La6Sb2AsSe3 (C2/m) by r²SCAN+rVV10 → spectral reflectance R(λ) at 450 nm 29 %, spectral reflectance R(λ) at 550 nm 29 %, spectral reflectance R(λ) at 633 nm 25 %, spectral reflectance R(λ) at 650 nm 24 %
La3YCu2 (Pmc2_1) by DFT-r2SCAN → spectral reflectance R(λ) at 450 nm 57 %, spectral reflectance R(λ) at 550 nm 64 %, spectral reflectance R(λ) at 633 nm 63 %, spectral reflectance R(λ) at 650 nm 63 %
Ca2Pd4Zn3 (Cmce) by DFT-r2SCAN → spectral reflectance R(λ) at 450 nm 51 %, spectral reflectance R(λ) at 550 nm 57 %, spectral reflectance R(λ) at 633 nm 63 %, spectral reflectance R(λ) at 650 nm 63 %
Ca3Ni7In2 (R-3m) by DFT-r2SCAN → spectral reflectance R(λ) at 450 nm 44 %, spectral reflectance R(λ) at 550 nm 55 %, spectral reflectance R(λ) at 633 nm 59 %, spectral reflectance R(λ) at 650 nm 60 %
Y4AuInO (Cmcm) by DFT-r2SCAN → spectral reflectance R(λ) at 450 nm 46 %, spectral reflectance R(λ) at 550 nm 51 %, spectral reflectance R(λ) at 633 nm 54 %, spectral reflectance R(λ) at 650 nm 55 %
Sr3Zn2Ge4 (C2/m) by DFT-r2SCAN → spectral reflectance R(λ) at 450 nm 44 %, spectral reflectance R(λ) at 550 nm 44 %, spectral reflectance R(λ) at 633 nm 41 %, spectral reflectance R(λ) at 650 nm 40 %
ZrTiSbP (P-3m1) by DFT-r2SCAN → spectral reflectance R(λ) at 450 nm 48 %, spectral reflectance R(λ) at 550 nm 46 %, spectral reflectance R(λ) at 633 nm 48 %, spectral reflectance R(λ) at 650 nm 47 %
Pd5Sb (C2/m) by DFT-r2SCAN → spectral reflectance R(λ) at 450 nm 53 %, spectral reflectance R(λ) at 550 nm 59 %, spectral reflectance R(λ) at 633 nm 63 %, spectral reflectance R(λ) at 650 nm 64 %
Ti3SnB (Pm-3m) by DFT-r2SCAN → spectral reflectance R(λ) at 450 nm 52 %, spectral reflectance R(λ) at 550 nm 45 %, spectral reflectance R(λ) at 633 nm 48 %, spectral reflectance R(λ) at 650 nm 48 %
YbAc2Mg (Fm-3m) by DFT-r2SCAN → spectral reflectance R(λ) at 450 nm 66 %, spectral reflectance R(λ) at 550 nm 58 %, spectral reflectance R(λ) at 633 nm 52 %, spectral reflectance R(λ) at 650 nm 52 %
Cu2PtSi (Immm) by DFT-r2SCAN → spectral reflectance R(λ) at 450 nm 55 %, spectral reflectance R(λ) at 550 nm 57 %, spectral reflectance R(λ) at 633 nm 59 %, spectral reflectance R(λ) at 650 nm 59 %
YAlSi (P-6m2) by DFT-r2SCAN → spectral reflectance R(λ) at 450 nm 47 %, spectral reflectance R(λ) at 550 nm 61 %, spectral reflectance R(λ) at 633 nm 60 %, spectral reflectance R(λ) at 650 nm 59 %